DFT results

K2LiCoH6 (space group P-3m1) (at 300 K) was studied in r2SCAN meta-GGA, where its 50% quantile of the κL-weighted phonon frequency distribution for a 100 nm grain size equals 90 cm-1 and its 90% quantile of the κL-weighted phonon frequency distribution for a 100 nm grain size equals 174 cm-1. Within r²SCAN+rVV10, Ba4P2S (space group Fd-3m) (at a temperature of 300 K) is found to have a 50% quantile of the κL-weighted phonon frequency distribution for a 100 nm grain size of 44 cm-1 and a 90% quantile of the κL-weighted phonon frequency distribution for a 100 nm grain size of 97 cm-1. Within r2SCAN meta-GGA, AgAsTeO6 (space group P-31c) (at 300 K) is found to have a 50% quantile of the κL-weighted phonon frequency distribution for a 100 nm grain size of 141 cm-1 and a 90% quantile of the κL-weighted phonon frequency distribution for a 100 nm grain size of 334 cm-1. Within r²SCAN+U+rVV10, CdCl2-type CoCl2 (space group R-3m) (at 300 K) is found to have a 50% quantile of the κL-weighted phonon frequency distribution for a 100 nm grain size of 75 cm-1 and a 90% quantile of the κL-weighted phonon frequency distribution for a 100 nm grain size of 150 cm-1.